First-principles data

## Pd4Zn8In in Pmm2
r2SCAN meta-GGA results
ρ × λ (worst axis): 21.7 ×10⁻¹⁶ Ω m²